DFT results

AmSe<sub>2</sub>At<sub>2</sub> (space group P-1, No. 2) / r2SCAN+rVV10 / density of states at the Fermi level 0.52 per eV per atom
KH<sub>3</sub>Se<sub>2</sub>O<sub>6</sub> (space group Pbcn, No. 60) / rev-vdW-DF2 / mean atomic volume 13.1 Å³/atom
C<sub>4</sub>H<sub>4</sub>N<sub>6</sub>O<sub>2</sub> (space group P2<sub>1</sub>/c, No. 14) / r2SCAN+rVV10 shifted to the HSE06 gap / theoretical onset energy in excess of the band gap E<sub>g</sub> 0.05 eV / direct-transition absorption onset at α = 10 × 10⁴ cm⁻¹ 4.59 eV / α<sub>dir</sub>(589 nm) 0.00 per μm / ideal PCE at 0.5 μm absorber thickness (direct transitions only) 7.2 %
C<sub>15</sub>H<sub>14</sub>AuCl<sub>2</sub>NS<sub>2</sub> (space group C2/c, No. 15) / r2SCAN+rVV10 / convex hull distance ΔE<sub>hull</sub> 177 meV/atom / cohesive energy of the solid 4.80 eV atom⁻¹ / theoretical density 2.29 g/cm3 / formation enthalpy with spin-orbit coupling -0.070 eV atom⁻¹
a-O<sub>0.6667</sub>Si<sub>0.3333</sub>, electrons trapped by the film itself, mean value for the sites sampled / HSE06 (remark: this method failed its lab check; a learned potential made the glass; HSE06 spreads holes too much in silica) / double acceptor level (-/2-) above E<sub>v</sub> 6.70 eV / double acceptor level (-/2-) below E<sub>c</sub> 0.80 eV / transition level (0/2-) above E<sub>v</sub> 7.19 eV / transition level (0/2-) below E<sub>c</sub> 0.30 eV
SrIn<sub>2</sub>Bi (space group P4/mmm, No. 123) / r2SCAN+rVV10 / compression modulus 38 GPa
ScNi<sub>3</sub>Si<sub>2</sub> (space group P6/mmm, No. 191) / r2SCAN / J<sub>s</sub> 0.11 T / spin polarization ratio at the Fermi level 12 %
Cu2MgSnSe4 (space group I-4), N on Se's site, in the growth that favours it most / r2SCAN with HSE06 band edges / energy of defect formation with the Fermi level at the gap centre 2.71 eV
Ti<sub>2</sub>Co<sub>2</sub>Ni (space group Cmcm, No. 63) / r2SCAN / T<sub>Curie</sub> 617 K / magnetic transition temperature (MFA) 1150 K / paramagnetic Curie temperature θ<sub>p</sub> 915 K / magnon band width 918 meV
Cd<sub>2</sub>GeTe<sub>4</sub> (space group I-4, No. 82) / r2SCAN+rVV10 / heat of formation -0.31 eV atom⁻¹
Cu<sub>5</sub>Mn<sub>2</sub>(PO<sub>4</sub>)<sub>4</sub>(OH)<sub>2</sub> (space group P-1, No. 2) / HSE06 / theoretical E<sub>g</sub> 3.39 eV
Zr<sub>3</sub>Nb<sub>4</sub>N<sub>8</sub> (space group P2/m, No. 10) / r2SCAN / total magnetic moment per atom 0.00 μB/atom
Ti<sub>2</sub>TaS<sub>6</sub> (space group P-31m, No. 162) / r2SCAN+rVV10 / total DOS at the Fermi energy calculated with SOC 0.40 per eV per atom / cohesive energy E<sub>c</sub> including the spin-orbit interaction 5.42 eV atom⁻¹
B2 LuHg / PBEsol with spin–orbit coupling / SC gap 0.059 meV / London magnetic penetration depth 49 nm / ξ 1500 nm / γ (with electron-phonon mass enhancement) 4.1 mJ/(K² mol of formula units) / density of states at the Fermi level for both spins 0.59 per eV per atom / ħω_p 4.9 eV
C22H18Cu4I4N4S2 (space group P-1) / r2SCAN+rVV10 / intralayer electron effective mass 16 m0 / electron DOS effective mass 11 m0 / effective DOS N<sub>c</sub> (T = 300 K) 8.7e+20 cm^-3 / CB1–CB2 separation 0.21 eV / m<sub>h</sub> 4.4 m0 / in-plane hole effective mass m*<sub>h</sub>,∥ 3.0 m0
BaCuSn<sub>2</sub> (space group R-3m, No. 166) / HSE06 (remark: without LO-TO splitting) / maximum zone-center phonon frequency (no LO-TO splitting) 161 cm-1
Sm<sub>4</sub>GaSbS<sub>9</sub> (space group Aea2, No. 41), geometry optimized with r2SCAN / HISS (remark: 4f levels left out) / theoretical direct band gap 3.53 eV [experimental value: band gap = 2.23 eV (orthorhombic)]
RuPt (space group P4/mmm, No. 123) / PBEsol / mean atomic volume 14.1 Å³/atom
Ba<sub>2</sub>ScO<sub>3</sub>F (space group P4/nmm, No. 129), uniaxially strained by -2.4% along [001], zero transverse strain / PET-OMat-S (machine-learned potential) (remark: without LO-TO splitting) / maximum zone-center phonon frequency (no LO-TO splitting) 595 cm-1
HgMn(SeCN)<sub>4</sub> (space group I-4, No. 82) / r2SCAN / shear modulus 3.6 GPa / Young's modulus 9.5 GPa / Poisson's ratio (μ) 0.32 / theoretical density 3.54 g/cm3 / bulk modulus B 6.8 GPa / universal anisotropy index A^U 2.5
SrAu2Zn (space group R-3m) / PBEsol / density of states within about 0.2 eV of the Fermi energy 0.380 states/eV per atom / average Fermi velocity 8.272 10⁵ m/s / G<sub>H</sub> 25.38 GPa / VRH Young's modulus 66.76 GPa / elastic stiffness constant C<sub>11</sub> 119.5 GPa / elastic stiffness constant C<sub>12</sub> 58.93 GPa
orthorhombic Ba<sub>2</sub>PdF<sub>6</sub>(100) grown on orthorhombic BiCuS<sub>2</sub>(001) / r2SCAN+rVV10 / W<sub>sep</sub> 0.42 J/m² / shortest interatomic distance across the interface 2.09 angstrom / interface dipole barrier -0.21 eV
Ba<sub>2</sub>BeUS<sub>5</sub> (space group Cmc2<sub>1</sub>, No. 36) / r2SCAN+rVV10 shifted to the HSE06 gap / theoretical onset energy in excess of the band gap E<sub>g</sub> 0.00 eV / direct-transition absorption onset at α = 10 × 10⁴ cm⁻¹ 2.35 eV
Tl4VF7 (space group C2/m) / r2SCAN+U / heat of formation -2.36 eV atom⁻¹
La<sub>2</sub>O<sub>2</sub>(CO<sub>3</sub>) (space group C2/c, No. 15) / r2SCAN / lanthanum 5d occupation number per atom 1.1 / DOS-weighted average of E − E<sub>VBM</sub> over occupied La 5d states -1.97 eV / lanthanum 4f occupation number per atom 0.2 / DOS-weighted average of E − E<sub>VBM</sub> over occupied La 4f states -1.10 eV / carbon 2p occupation number per atom 1.4 / DOS-weighted average of E − E<sub>VBM</sub> over occupied C 2p states -6.19 eV
CaLa<sub>2</sub>PdPt<sub>2</sub>Sn<sub>3</sub> (space group Amm2, No. 38) / r2SCAN (remark: metallic, and in good metals electrons carry most of the heat) / bulk modulus divided by modulus of rigidity 2.10 / speed of sound (longitudinal) 4.02 km/s / sound velocity v<sub>T</sub> (shear mode) 2.17 km/s / average elastic wave velocity v<sub>m</sub> 2.42 km/s / Debye temperature 253 K / minimal lattice thermal conductivity (k<sub>min</sub>) 0.57 W/(m K)
PuBrF<sub>6</sub> (space group C2/m, No. 12) / r2SCAN+rVV10 / mean atomic volume 17.2 Å³/atom
Pu2Ir3Al (space group R-3m) / r2SCAN / unsigned on-site spin magnetic moment (Pu, w/ SOC) 4.20 μB
LiCoBr<sub>4</sub> (space group I-4, No. 82) / r2SCAN / compression modulus 8 GPa
PaFeAsN (space group P4/nmm) / r2SCAN / average Bader volume per Pa atom 17.4 Å3 / average Bader volume per Fe atom 12.9 Å3 / average Bader volume per As atom 21.9 Å3 / average Bader volume per N atom 11.1 Å3
SrLuCuS<sub>3</sub> (space group Cmcm, No. 63), S vacancy (V<sub>S</sub>), Wyck. 8f, x/a = 0, y/b = 0.37, z/c = 0.56 / r2SCAN with HSE06 band edges (remark: further charges may be stable) / double donor level (2+/+) above E<sub>v</sub> 1.10 eV / double donor level (2+/+) below E<sub>c</sub> 1.17 eV / donor level (+/0) above E<sub>v</sub> 1.36 eV / donor level (+/0) below E<sub>c</sub> 0.90 eV
AgTaF<sub>6</sub> (space group P4<sub>2</sub>/mcm, No. 132), holes / HSE06 with spin–orbit coupling (remark: The holes are so heavy that they may hop rather than move in bands, which the calculation assumes) / S (900 K, doping 1e+18 cm⁻³) 850 μV/K / S (900 K, doping 1e+19 cm⁻³) 651 μV/K / S (900 K, doping 1e+20 cm⁻³) 452 μV/K / S (900 K, doping 1e+21 cm⁻³) 253 μV/K